Simulation summary

Hf2CBi in P6_3/mmc by SevenNet-0 (machine-learned potential) -> unit cell volume 146.0 Å³, number of formula units Z 2, volume per atom 18.25 Å³
SiBrCl2 in C2/m by r2SCAN -> conventional cell volume (16 atoms) 535.0 Å³
SrTiO3 in R3m by PBE+SOC -> unit cell volume (hexagonal axes, 15 atoms) 184.3 Å³
LuSH in P63/mmc by PET-OMat-S (machine-learned potential) -> unit cell volume 84.82 Å³, number of atoms in the cell 6
MgZn2O3 in Imm2 by PBEsol -> unit cell volume (Z = 2) 141.6 Å³
TiPt2Se6 in P-3m1 by GFN1-xTB (tight binding) -> volume of the unit cell 168.0 Å³, number of formula units Z 1
RuCo2NiPtAl5 in Amm2 by PET-OMat-S (machine-learned potential) -> volume of the conventional unit cell (20 atoms) 255.7 Å³, volume per atom 12.79 Å³
Pd5Pb7 in I4mm by HSE06 -> unit cell volume 555.1 Å³, number of formula units Z 2